Calculated properties

- Ba1 O3 Ta1 (Pm-3m, cubic): r2SCAN unit-cell volume (Z = 1) 68.50 Å³
- As4 Co4 S3 Se1 (R3, rhombohedral): HSE06 unit-cell volume (hexagonal axes) 524.4 Å³, number of atoms in the cell 36, volume per atom 14.57 Å³
- CsH2PO4 (Fdd2): r2SCAN unit-cell volume 941.5 Å³, number of formula units Z 8
- Cu4 Pt1 Zn2 (Immm, orthorhombic): r2SCAN unit-cell volume (Z = 2) 176.4 Å³
- Cd5 S6 Zn1 (Cm, monoclinic): PBE unit-cell volume (Z = 2) 600.2 Å³
- Fe1 Se4 Ta1 (Cm, monoclinic): PBE+D3(BJ) unit-cell volume 236.7 Å³, number of atoms in the cell 12, volume per atom 19.72 Å³
- Ni2In-type dicobalt germanide: PBE unit-cell volume (Z = 2) 69.37 Å³, volume per atom 11.56 Å³
- Zn2In2S5 (P63mc): PET-OMAD-S+D3(BJ) (machine-learned potential) unit-cell volume (18 atoms) 376.4 Å³
- Ge1 Si6 Sn1 (Cm, monoclinic): PET-OMat-S (machine-learned potential) unit-cell volume 359.3 Å³, number of formula units Z 2, volume per atom 22.46 Å³
- NpCl3 (P63/m): SevenNet-l3i5 (machine-learned potential) unit-cell volume (Z = 2) 205.6 Å³
- Al3 As2 Ga1 P2 (R3m, rhombohedral): GFN1-xTB (tight binding) unit-cell volume (hexagonal axes, 24 atoms) 523.3 Å³
- Hg2Ru2O7 (Fd-3m): r2SCAN unit-cell volume 1069 Å³, number of formula units Z 8
- Hf1 Mo4 Sc1 (F-43m, cubic): HISS unit-cell volume 426.1 Å³, number of formula units Z 4, volume per atom 17.75 Å³
- As1 Cl6 K1 Rb2 (Fm-3m, cubic): PBEsol+D3(BJ) unit-cell volume (Z = 4) 1168 Å³
- B3 N1 P2 (Cmc2_1, orthorhombic): PBE unit-cell volume 230.8 Å³, number of formula units Z 4
- beta-silver gallium oxide: r2SCAN unit-cell volume 218.1 Å³, number of atoms in the cell 16